Simulation summary

Calculations on tetragonal BaC4O4 [I4/mcm] with evGW0 from r2SCAN yield an evGW0 direct band gap of 6.04 eV.